Simulation summary

1. KTcF₆ (P4₂/mcm): r2SCAN+rVV10 (remark: the magnetic order is undecided) net magnetic moment μ 0.00 Bohr magnetons per atom